{"compound": "amorphous Zr90Ba10 oxynitride with 40% N", "method": "r²SCAN+rVV10", "remark": "a learned potential made the glass", "density [g/cm³]": 5.57}
{"compound": "tetragonal ordered Rb0.5K0.5SrBi", "space_group": "P4mm", "method": "r²SCAN+rVV10", "electron effective mass [m_e]": 0.20}
{"compound": "triclinic Na4MnSbO6", "space_group": "P1", "method": "r²SCAN+U", "effective density of valence states at 300 K [per cm³]": 3.6e+20, "distance to the next valence band of its spin [eV]": 1.23, "distance to the valence top of the other spin [eV]": 1.48}
{"compound": "monoclinic C3H9ISn", "space_group": "P2_1/m", "system": "under an applied pressure of 3 GPa", "method": "DD-r²SCANH", "calculated smallest direct gap [eV]": 5.814}
{"compound": "CsCe(SeO4)2", "space_group": "P-3", "method": "r2SCAN meta-GGA", "nearest neighbours (Se–O) [Å]": 1.62, "nearest neighbours (Ce–O) [Å]": 2.37, "nearest neighbours (Cs–O) [Å]": 3.33}
{"compound": "ZrPdCu4", "space_group": "F-43m", "method": "r2SCAN meta-GGA", "interband ε2 (3 eV)": 12, "interband ε2 (5 eV)": 7.6}
{"compound": "cubic La5Ru3Al2", "space_group": "I2_13", "system": "Fe substituting for Ru (Fe_{Ru}), sublattice concentration 1/12", "method": "PBE0", "net spin moment of the cell [μB]": 2, "largest spin moment on one atom [μB]": 2.721}
{"compound": "LaCoAl4Si2", "space_group": "P4/mmm", "method": "r2SCAN meta-GGA", "volume [Å³/atom]": 17}
{"compound": "orthorhombic Ir2CuAl8", "space_group": "Immm", "method": "r2SCAN meta-GGA", "formation energy [eV/atom]": -0.5}
{"compound": "tetragonal ordered Mg0.25Hg0.25Cd0.5Se", "space_group": "I-42m", "system": "Fe substituting for Mg (Fe_{Mg})", "method": "r²SCAN+rVV10 with HSE06 band edges", "zero phonon line (hole capture at charge 0) [eV]": 0.96, "relaxation energy (hole capture at charge 0) [eV]": 0.23, "mean phonon energy (hole capture at charge 0) [meV]": 19, "lower bound on the Huang Rhys factor (hole capture at charge 0)": 12.1, "classical barrier to nonradiative capture (hole capture at charge 0) [eV]": 0.58, "emission peak if radiative (hole capture at charge 0) [eV]": 0.73}
{"compound": "HfZrO4", "space_group": "Pc", "system": "Mg on Hf's site next to W on Hf's site, an ordered alloy", "method": "HSE06 hybrid DFT", "remark": "some electrons of Mg_Hf–W_Hf(-5) may be the host's own; Mg_Hf–W_Hf(-5) may not be converged; some electrons of Mg_Hf–W_Hf(-6) may be the host's own; Mg_Hf–W_Hf(-6) may not be converged", "transition level above valence band (-5/-6) [eV]": 5.57, "transition level below conduction band (-5/-6) [eV]": 0.02}
{"compound": "rock-salt barium selenide", "system": "As substituting for Se (As_{Se})", "method": "r²SCAN+rVV10 with HSE06 band edges", "emission width at 300 K (electron capture at charge 0) [eV]": 0.36}
{"compound": "tetragonal CuPd4O5", "space_group": "P4_2/m", "method": "r²SCAN+U", "density [g/cm³]": 7.77, "energy above competing phases [meV/atom]": 5, "states at Fermi level [per eV per atom]": 0.12}
{"compound": "FeSi-type osmium monosilicide", "space_group": "P2_13", "system": "free holes", "method": "r²SCAN + spin-orbit coupling", "remark": "The undoped crystal's own electrons and holes change the coefficient by 10 μV/K or more up to 10¹⁸ per cm³ at 300 K, up to 10²⁰ at 600 K and up to 10²⁰ at 900 K, and the second set's often at heavier doping and lower temperature too. Those values hang on the gap, and on giving electrons and holes the same relaxation time. HSE06 gives these bands a gap of 0.77 eV", "Seebeck coefficient at 900 K (doping 1e+18 per cm³) [μV/K]": 41, "Seebeck coefficient at 900 K (doping 1e+19 per cm³) [μV/K]": 51, "Seebeck coefficient at 900 K (doping 1e+20 per cm³) [μV/K]": 131, "Seebeck coefficient at 900 K (doping 1e+21 per cm³) [μV/K]": 146}
{"compound": "monoclinic In2Te2S3", "space_group": "C2/m", "method": "rev-vdW-DF2", "volume [Å³/atom]": 28}
{"compound": "Sb4S3", "space_group": "R-3m", "method": "rev-vdW-DF2", "formation energy [eV/atom]": -0.2}